First-principles data

crystal; space group; functional; remark; result
Pd2Cu2Ag2Au; C2/m; r2SCAN meta-GGA; -; unit cell volume (14 atoms) 210.3 Å³
LaAuZnSb2; P3m1; SCAN+rVV10; -; "unit-cell volume 134.3 Å³; number of formula units Z 1"
Ba2YFe3O8; P4/mmm; PBE+U; -; unit cell volume (Z = 1) 186.9 Å³
Mn3Ge; Pm-3m; DFT (PBE); -; "unit cell volume 48.52 Å³; number of formula units Z 1"
Cu3O; P-31m; SevenNet-l3i5 (machine-learned potential); doubtful: it relaxed to a cell whose proportions differ from the given one's by over 8%; "cell volume V (Z = 2) 86.92 Å³; volume per atom 10.86 Å³"
LaTlOSe2; Aem2; TM; -; volume of the conventional unit cell (Z = 4) 465.8 Å³
KSbBr4; C2/c; r2SCAN+rVV10; -; "unit cell volume 823.9 Å³; number of atoms in the cell 24"
t-hafnium(IV) oxide; -; vdW-DF-cx; -; "cell volume V 66.21 Å³; number of atoms in the cell 6"
BiGa2RuO8; Cmmm; r2SCAN meta-GGA; -; conventional cell volume (Z = 2) 264.2 Å³
Ga4AlAs5; I-4; DFT (PBEsol); -; unit cell volume (20 atoms) 455.1 Å³
Zn2SeTe; P-4m2; DFT-LDA; -; "unit cell volume 98.06 Å³; number of atoms in the cell 4"
Ti5O8; P1; r2SCAN+U; -; "cell volume 156.0 Å³; number of formula units Z 1"